Calculated properties

Q: What does AM05 give for Hf3ZnAl2 in P4/mmm?
A: The unit-cell volume (6 atoms) is 107.4 Å³.

Q: What does rSCAN give for CsCl-type AgLa in Pm-3m?
A: The cell volume V (Z = 1) is 55.66 Å³.

Task: estimate the r²SCAN result for Cs3TaO4 in I-42m, no. 121.
Answer: volume of the conventional unit cell 416.2 Å³, number of atoms in the cell 16 and volume per atom 26.01 Å³

Q: What does r²SCAN give for Rb2CdF4 in I4/mmm, no. 139?
A: The unit cell volume (14 atoms) is 271.9 Å³.

Q: What does PBE+U give for HfTiO4 in P-421m, no. 113?
A: The unit cell volume is 141.5 Å³ and the number of atoms in the cell is 12.

Q: What does r²SCAN give for Sc2IrGa3 in P63/mmc?
A: The unit cell volume (Z = 2) is 199.0 Å³.

Task: estimate the r2SCAN+SOC result for HfTiRuZn in I4/mmm, no. 139.
Answer: cell volume (Z = 4) 258.1 Å³

Task: estimate the GGA-PBE result for GaAl5As6 in Pmm2.
Answer: cell volume 283.0 Å³ and number of formula units Z 1

Task: estimate the LDA result for MgZnSSe in R3m, no. 160.
Answer: unit cell volume (hexagonal axes, 24 atoms) 530.2 Å³

Q: What does LDA give for NiS in R-3m?
A: The cell volume (hexagonal axes, 12 atoms) is 176.0 Å³.

Q: What does GGA-PBE give for La2O2Te in I4/mmm?
A: The cell volume V is 226.8 Å³ and the number of formula units Z is 2.

Task: estimate the HSE06 result for MoAl3 in Fmmm, no. 69.
Answer: unit cell volume 237.3 Å³, number of formula units Z 4 and volume per atom 14.83 Å³

Task: estimate the r2SCAN+D3(BJ) result for MgSiO3 in Pmma, no. 51.
Answer: unit cell volume (10 atoms) 107.5 Å³

Task: estimate the PET-OMat-S (machine-learned potential) result for GeSb2Te4 in C2/m, no. 12 (remark: doubtful).
Answer: unit cell volume (Z = 2) 419.9 Å³

Q: What does r2SCAN+rVV10 give for BeAsBr in Cmcm, no. 63?
A: The unit cell volume (Z = 4) is 261.5 Å³ and the volume per atom is 21.79 Å³.

Task: estimate the revTPSS result for vacancy-ordered double perovskite Cs2TeI6.
Answer: unit-cell volume 1687 Å³, number of atoms in the cell 36 and volume per atom 46.86 Å³